{"compound": "LaBiCu2O2S2", "space_group": "P4mm", "method": "DFT (r2SCAN)", "bulk elastic modulus [GPa]": 88}
{"compound": "HfZr2Rh2CuAl3", "space_group": "Amm2, #38", "method": "DFT (r2SCAN)", "remark": "metallic, and in good metals electrons carry most of the heat", "Pugh's ductility index (B/G)": 2.16, "longitudinal sound velocity [km/s]": 5.65, "transverse elastic wave velocity v_t [km/s]": 3.02, "v_m [km/s]": 3.37, "Θ_D [K]": 392, "amorphous limit of the lattice thermal conductivity [W/(m K)]": 0.99}
{"compound": "TiTa5Al2C4", "space_group": "P3m1, #156", "system": "substitutional Si impurity at the Al site (next to 6 Al and 6 Ta), 1-in-8 replacement", "method": "DFT-PBEsol", "energy of substitution [eV]": 0.2}
{"compound": "MgB4O5(OH)4·7H2O", "space_group": "P-1, #2", "method": "r²SCAN+rVV10", "effective mass of holes at an angle of 2° to [011] [m_e]": 5.8}
{"compound": "Pa3TeI7", "space_group": "P3m1, #156", "method": "r²SCAN+rVV10", "closest Pa–Te contact distance [Å]": 3.07, "closest Pa–I contact distance [Å]": 3.09}
{"compound": "I4/mmm Th2N2Te(101) on I41/amd ZrSiO4(100)", "method": "r²SCAN+rVV10 with HSE06 band edges", "valence band offset (Th2N2Te relative to ZrSiO4) [eV]": 4.11, "conduction band offset (Th2N2Te relative to ZrSiO4) [eV]": -0.34}
{"compound": "Pd2RhTe4", "space_group": "C2/m, #12", "method": "DFT (r2SCAN)", "V/N [Å^3/atom]": 23}
{"compound": "Pd6PtCu2", "space_group": "P42/mnm", "method": "DFT (r2SCAN)", "closest Pd–Cu contact distance [Å]": 2.71, "d_NN(Pd–Pd) [Å]": 2.71, "closest Pd–Pt contact distance [Å]": 2.71}
{"compound": "AgCd2GaSe4", "space_group": "I-42m", "method": "DFT-PBEsol", "bulk elastic modulus [GPa]": 56}
{"compound": "La6P4TeSe", "space_group": "C2/m, #12", "method": "hybrid DFT (HSE06)", "calculated electronic band gap [eV]": 0.0}
{"compound": "Mo3W2Al", "space_group": "P4/mmm, #123", "method": "LDA+SOC", "N(E) within ~0.2 eV of E_F [states/eV per atom]": 0.938}
{"compound": "Rb2Cu2SSe", "space_group": "Amm2", "method": "MACE-MPA-0+D3(BJ) (machine-learned potential)", "lowest zone-center optical phonon frequency (negative if imaginary) [1/cm]": 32.79}